orthorhombic Cu<sub>2</sub>GeSSe<sub>2</sub> [Cmc2<sub>1</sub>] (+3.38% shear deformation between [100] and [010]) was studied in r²SCAN0, where its theoretical lowest direct band-gap energy E<sub>dir</sub> equals 1.957 eV.
Within r²SCAN+rVV10, C10H26O6P2Sn [P-1] is found to have a m<sub>h</sub>* (25° from a*) of 2.0 m_e and an effective mass of holes in a direction inclined at 5° to [110] of 8.3 m_e.
monoclinic ordered AgAlSe<sub>0.5</sub>S<sub>1.5</sub> [C2] was studied in r²SCAN+rVV10 (remark: no self-trapped carrier was found), where its self-trapping energy of the hole polaron equals 0.00 eV.
monoclinic SrTiVO<sub>5</sub> [C2/c] was studied in SOGGA, where its DOS within ~0.4 eV of E<sub>F</sub> equals 0.376 states/eV per atom, its spin polarization ratio near the Fermi energy equals 64.21 % and its maximum spin magnetic moment on a single atom equals 0.705 Bohr magnetons.
trigonal SrRh<sub>2</sub>S<sub>6</sub> [P-31m] was studied in PBEsol, where its lowest zone-center optical phonon frequency (negative if imaginary) equals -74.89 cm⁻¹.
orthorhombic CoAl<sub>5</sub> [Pmmm] was studied in r2SCAN, where its mass density equals 3.763 g/cm³, its mean nearest-neighbour distance equals 2.606 Å, its cell parameter a equals 2.775 Å, its b-axis lattice constant equals 3.712 Å, its c equals 8.305 Å and its mean distance between the cobalt site and the 12 closest atoms equals 2.655 Å.
orthorhombic RbYbI<sub>3</sub> [Pnma] was studied in r²SCAN shifted to the HSE06 gap with spin–orbit coupling, where its theoretical absorption onset relative to the band gap equals 0.00 eV, its E<sub>onset</sub> (direct absorption, α = 10/μm) equals 3.33 eV, its optical absorption coefficient for vertical transitions at a wavelength of 589 nm equals 0.00 per μm and its ideal solar conversion efficiency of a 0.5 micron thick PV cell without phonon-assisted absorption equals 10.1 %.
Within r2SCAN, triclinic MgB<sub>12</sub>H<sub>9</sub>(010) [P1] (remark: may be polar) is found to have a specific surface energy of 0.62 J/m2.
tetragonal Zr<sub>4</sub>O<sub>5</sub>N<sub>2</sub> [I4cm] was studied in r2SCAN (remark: signs depend on the cell's orientation), where its second-harmonic generation coefficient d33 equals 2.48 pm/V and its second-harmonic generation coefficient d31 equals 1.57 pm/V.
Within r²SCAN+rVV10, orthorhombic SiSe<sub>3</sub> [Cmcm] is found to have a theoretical bandgap of 0.00 eV.
orthorhombic La<sub>2</sub>PN<sub>4</sub> [Pnma] was studied in r2SCAN, where its average atomic basin volume of lanthanum from Bader analysis equals 18.5 Å3, its average atomic basin volume of phosphorus from Bader analysis equals 3.4 Å3 and its average atomic basin volume of nitrogen from Bader analysis equals 14.6 Å3.
Within r²SCAN+U, monoclinic MgTiO<sub>2</sub> [C2] is found to have a mass density of 4.30 g/cm³ and an energy above the convex hull of competing phases of 112 meV/atom.
Within MACE-MPA-0 (machine-learned potential), Fe<sub>Mn</sub> (next to 6 Al and 6 Mn) in gamma2-Mn<sub>5</sub>Al<sub>8</sub> [R3m] (substituted fraction x = 1/10) is found to have a substitution energy E<sub>sub</sub> of 0.05 eV.
Within r2SCAN, Pb2SiO4 [P-1] is found to have an electron effective mass of 0.72 m_e.
Within r²SCAN+D3(BJ), hexagonal MgSc<sub>4</sub>C<sub>2</sub>S(11-20) [P-6m2] (thickness t = 5.0 Å) is found to have a specific surface energy of 1.86 J/m2.
tetragonal CaIr<sub>2</sub>Ge<sub>2</sub> [P4/nmm] was studied in r2SCAN, where its imaginary dielectric function ε<sub>2</sub> (interband only) at 3 eV equals 9.9 and its imaginary dielectric function ε<sub>2</sub> (interband only) at 5 eV equals 6.0.
Within r²SCAN+rVV10, monoclinic Cs<sub>2</sub>TlBr<sub>3</sub> [C2/m] is found to have an effective mass of holes in a direction inclined at 11° to [10−1] of 3.8 m_e, a hole effective mass along [010] of 6.2 m_e and an effective mass of holes in a direction inclined at 11° to [101] of 9.0 m_e.
Within HSE06, In on Si's site next to interstitial Cr in diamond cubic Si [Fd-3m] is found to have a pair binding energy for Fermi energy at the valence band edge (isolated defects minus complex) of 0.75 eV, a pair binding energy for Fermi energy at mid-gap (isolated defects minus complex) of 0.55 eV, a pair binding energy for Fermi energy at the conduction band edge (isolated defects minus complex) of 0.55 eV and a pair binding energy for neutral defects (isolated defects minus complex) of 1.55 eV.
Within r²SCAN and r²SCAN+rVV10, 3R-molybdenum diselenide (remark: signs depend on the cell's orientation) is found to have an ionic contribution to the Pockels coefficient r<sub>33</sub> of 0.08 pm/V, an ionic contribution to the Pockels coefficient r<sub>51</sub> of 0.01 pm/V, an ionic contribution to the Pockels coefficient r<sub>22</sub> of 0.11 pm/V and an ionic contribution to the Pockels coefficient r<sub>13</sub> of 0.01 pm/V.
Within r2SCAN, melt-quenched amorphous MoTiN (atomic ratio Mo:Ti:N = 58:9:33) (remark: a learned potential made the glass; some cells are partly ordered) is found to have a c<sub>v</sub> (harmonic, 500 K) of 0.358 J g⁻¹ K⁻¹ and a c<sub>v</sub> (harmonic, 600 K) of 0.366 J g⁻¹ K⁻¹.
melt-quenched amorphous GeTeSe (atomic ratio Ge:Te:Se = 35:46:19) was studied in r²SCAN+rVV10 (remark: a learned potential made the glass; its conductivities tend to be high), where its minimum thermal conductivity at 300 K (Cahill-Pohl model) equals 0.27 W m-1 K-1, its high-temperature limit of the Cahill-Pohl minimum thermal conductivity equals 0.27 W m-1 K-1, its longitudinal sound speed c<sub>L</sub> equals 2.34 km s⁻¹ and its transverse acoustic velocity equals 1.28 km s⁻¹.
tetragonal Sr<sub>5</sub>Zn<sub>2</sub>Ga [I4/mcm] was studied in r2SCAN, where its stiffness matrix element C<sub>11</sub> equals 39.6 GPa, its stiffness matrix element C<sub>12</sub> equals 17.4 GPa, its stiffness matrix element C<sub>13</sub> equals 15.5 GPa, its stiffness matrix element C<sub>33</sub> equals 38.4 GPa, its stiffness matrix element C<sub>44</sub> equals 17.4 GPa and its stiffness matrix element C<sub>66</sub> equals 13.2 GPa.
CuScS2 [P3m1] was studied in r2SCAN (remark: signs depend on the cell's orientation), where its Pockels tensor component r<sub>33</sub> equals -5.11 pm/V, its Pockels tensor component r<sub>51</sub> equals 0.75 pm/V, its Pockels tensor component r<sub>22</sub> equals -0.19 pm/V and its Pockels tensor component r<sub>13</sub> equals 0.13 pm/V.
monoclinic Li<sub>4</sub>MnW<sub>3</sub>O<sub>12</sub> [P2] was studied in HSE06, where its magnitude of the largest Mn magnetic moment within atomic spheres equals 4.15 Bohr magnetons.